{"formula": "GaMo4S8", "sg": "F-43m", "xc": "HSE06", "theoretical band gap [eV]": 1.00}
{"formula": "LaCuON", "sg": "P4/nmm", "xc": "r2SCAN", "volume [Å³/atom]": 14.4}